Computed values

YAg2Sn (Fm-3m, cubic); DFT-LDA; volume: 19.9 A^3/atom
Cs2BaHgSb2 (Pmc21, orthorhombic); r2SCAN+rVV10; enthalpy of formation: -0.75 eV per atom